Computed values

We ran r2SCAN+SOC on monoclinic TiTa2VC2 [Pm] and found that its formation energy from the elements is -0.7 eV/atom.

We ran r²SCAN on orthorhombic ordered Sr0.5Ca0.5Ag [Pmma] and found that its first-neighbor distance r(Ag–Ag) is 2.84 Å, its nearest-neighbour Ca–Ag distance is 3.16 Å and its nearest-neighbour Sr–Ag distance is 3.30 Å.

We ran HSE on SrMgBiF [P4/nmm] and found that its computed direct gap E_g^dir is 1.40 eV, its computed E_g (with SOC) is 0.78 eV and its computed SOC-corrected minimum direct gap is 0.80 eV.

We ran r²SCAN on orthorhombic TaNb2C2 [Immm] and found that its unscreened Drude plasma energy is 4.56 eV, its smallest principal Drude plasma energy ħω_p is 3.18 eV, its lowest plasmon frequency is 23.02 eV, its solar absorptivity of the opaque material is 45 %, its visible transmittance T_vis at a film thickness of 10 nm is 22 % and its hyperbolic bandwidth is 0.00 eV.